First-principles data

- ZnMn2O4 (space group I41/amd): HSE06+D3 (remark: in its own antiferromagnetic order) total spin moment 0.00 μB per formula unit
- UCoSi (space group Pnma, no. 62): r2SCAN total spin moment 1.40 μB per formula unit
- Bi$_{2}$SnS$_{4}$ (space group R$\bar{3}$m, no. 166): r2SCAN+rVV10 total spin moment 0.00 μB per formula unit
- triiron carbide (Fe$_{3}$C) (space group R$\bar{3}$c, no. 167): r2SCAN total spin moment 6.95 μB per formula unit
- Cs$_{3}$Mo$_{2}$Cl$_{9}$ (space group P$\bar{3}$m1, no. 164): r2SCAN+rVV10 total spin moment 0.00 μB per formula unit
- Ca$_{2}$FeNbO$_{6}$ (space group P2$_{1}$/c, no. 14): r2SCAN total spin moment 0.00 μB per formula unit
- CoFe$_{2}$Se$_{4}$ (space group C2/m, no. 12): BEEF-vdW (remark: other calculations of this phase find no net moment) total spin moment 2.69 μB per formula unit
- cupric fluoborate (Cu(BF$_{4}$)$_{2}$) (space group C2/m, no. 12): r2SCAN+rVV10 total spin moment 0.00 μB per formula unit